| crystal | symmetry | case | theory | ΔH<sub>sol</sub>(Cu) [eV] | ΔH<sub>sol</sub>(Cu) at saturation [eV] | lattice volume change per dissolved copper atom [Å³] | solution enthalpy difference (at saturation minus from the element) [eV] |
|---|---|---|---|---|---|---|---|
| Co<sub>2</sub>FeB | No. 62 | isolated Cu impurity | r²SCAN | 0.30 | 0.30 | -0.3 | 0.00 |